Crystal, Symmetry, Case, Functional, Result
BaScSe3, C2/m, -, r²SCAN+rVV10, formation energy relative to the convex hull 120 meV atom⁻¹; cohesive energy 4.78 eV/atom; theoretical density 4.78 g/cc
zinc selenite, P2_1/c, -, r2SCAN, "single-axis rms displacement u_rms (Zn, 298 K) 0.106 angstrom; single-axis rms displacement u_rms (Se, 298 K) 0.099 angstrom; single-axis rms displacement u_rms (O, 298 K) 0.120 angstrom"
KLi2SnF8, P-1, -, r2SCAN, Li quadrupolar coupling magnitude 0.151 MHz; highest-frequency Li NQR line 0.076 MHz; Vzz(Sn) -3.27 ×10²¹ V/m²; electric field gradient asymmetry η at the tin nucleus 0.59
Na2Co(SeO4)2·2H2O, P-1, -, r²SCAN+U, formation energy -1.3 eV/atom
Cu2ZnSiTe2S2, Fmm2, -, r2SCAN, theoretical density 5.09 g/cc; E_compound − E_competing phases 81 meV atom⁻¹; cohesive energy 3.43 eV/atom
C16H17IN2O3, P-1, -, r²SCAN+rVV10, carbon 2p occupation number per atom 2.7; centroid of the occupied C 2p PDOS (E_VBM = 0) -4.73 eV; hydrogen 1s occupation number per atom 0.7; centroid of the occupied H 1s PDOS (E_VBM = 0) -5.34 eV; oxygen 2p occupation number per atom 4.7; centroid of the occupied O 2p PDOS (E_VBM = 0) -3.53 eV
AgAu2Al2, P4/mbm, -, r2SCAN, density of states at the Fermi energy 0.28 per eV per atom
CaCu2O2, I4_1/amd, hole-type charge carriers, r²SCAN + spin-orbit coupling, S at carrier concentration 1e+18 cm⁻³ and T = 600 K 738 μV/K; S at carrier concentration 1e+19 cm⁻³ and T = 600 K 540 μV/K; S at carrier concentration 1e+20 cm⁻³ and T = 600 K 343 μV/K; S at carrier concentration 1e+21 cm⁻³ and T = 600 K 159 μV/K
ordered CdS0.2Se0.6Te0.2, R3m, -, r2SCAN, density of states within about 0.2 eV of the Fermi energy 0.114 states/eV per atom
ordered ZnI2.5Cl0.5, C2, -, r²SCANh, low-frequency dielectric constant 7
BaIr2B2, Fddd, -, r2SCAN, Vzz(Ba) -9.32 ×10²¹ V/m²; electric field gradient asymmetry η at the barium nucleus 0.81; Ba quadrupolar coupling magnitude 53.2 MHz; highest-frequency Ba NQR line 29.3 MHz; Vzz(B) 1.15 ×10²¹ V/m²; electric field gradient asymmetry η at the boron nucleus 0.84
Y2ZrCo2, Immm, -, r2SCAN, formation energy -0.1 eV/atom
ordered Cd0.2Hg0.8Se0.2Te0.8(100) surface, Imm2, 9.1 Å thick, PBEsol, CBM depth below vacuum 4.4 eV
Sc2Rh4ZnIn, P4/mmm, -, r2SCAN, scandium 3d density of states at the Fermi energy per eV per scandium atom 0.32; rhodium 4d density of states at the Fermi energy per eV per rhodium atom 0.28; zinc 3d density of states at the Fermi energy per eV per zinc atom 0.008; indium 5s density of states at the Fermi energy per eV per indium atom 0.053; indium 5p density of states at the Fermi energy per eV per indium atom 0.33
MnONH, R3m, -, r²SCAN+rVV10, effective mass of holes in the a–b plane 4.0 m_e; hole mass parallel to the c-axis 37 m_e
Cu2Au4Ge, Cmmm, -, r2SCAN, density of states at the Fermi energy 0.33 per eV per atom